* triclinic Cs2Bi2O5 (P1, no. 1), -2.25% strain along the [100] axis, no transverse cell relaxation: DFT (r2SCAN) long-wavelength refractive index (mean over directions) 1.916